DFT results

compound	symmetry	method	unit-cell volume (hexagonal axes) [Å³]	number of formula units Z
Sn3Ge3As8	R-3m, #166	PBE	1070	3